DFT results

CsHfTaO5 [C2/m] was studied in PBEsol, where its cell volume V equals 525.8 Å³ and its number of formula units Z equals 4.
Hg4 Se1 Te3 [I-42m, tetragonal] was studied in r2SCAN, where its cell volume V equals 543.0 Å³ and its number of formula units Z equals 2.
Within r2SCAN, cubic PbZrO3 [Pm-3m] is found to have a cell volume V (Z = 1) of 72.04 Å³ and a volume per atom of 14.41 Å³.
Within r2SCAN, intermetallic LaCuIn [P-62m, hexagonal] is found to have a cell volume V of 211.7 Å³ and a number of atoms in the cell of 9.
Within r2SCAN, InSbO4 [P3121] is found to have a cell volume V of 298.3 Å³ and a number of formula units Z of 3.
Within HISS, Sc2InAl2N5 [C2/m] is found to have a cell volume V (20 atoms) of 204.9 Å³ and a volume per atom of 10.24 Å³.
Within HSE06, Cs3Tl(TeO3)2 [P3m1] is found to have a cell volume V (12 atoms) of 310.7 Å³.
intermetallic CoRu6Cu5 [Immm, orthorhombic] was studied in PBEsol, where its cell volume V (Z = 2) equals 297.4 Å³.